Simulation summary

formula & symmetry & system & functional & result \\
\hline
Ta4Nb2Sn3C3 & C2/c & - & r²SCAN & resistivity times mean free path along worst axis 23.7 ×10⁻¹⁶ Ω m² \\
ordered In0.5Al0.5P & I-42d, No. 122 & -3% biaxial strain in the (001) plane & HSE06 & strain normal to the (001) plane 3.008 % \\
ordered CaTe0.5Se0.5 & R-3m, No. 166 & - & HSE06 & calculated band gap 2.31 eV \\
Nb5RuPt4 & P4/mmm, No. 123 & - & r²SCAN & states at Fermi level with spin-orbit coupling 0.76 per eV per atom; cohesive energy with spin-orbit coupling 6.43 eV/atom \\
TlCdAsCl6 & P312, No. 149 & - & r2SCAN+rVV10 shifted to the HSE06 gap & refractive index at 589 nm (across c) 2.12; refractive index at 589 nm (along c) 2.14 \\
Cs3NaPu2Br9 & P-3m1, No. 164 & - & r2SCAN+rVV10 & nearest neighbours (Na–Br) 2.83 Å; nearest neighbours (Pu–Br) 2.85 Å; nearest neighbours (Cs–Br) 3.99 Å \\
La2Mg4FePt & Amm2, No. 38 & - & r²SCAN & calculated band gap 0.00 eV \\
Cu6MgGe & P4/mmm, No. 123 & - & rMS-RPBEl & density of states within about 0.2 eV of the Fermi level 0.322 states/eV per atom \\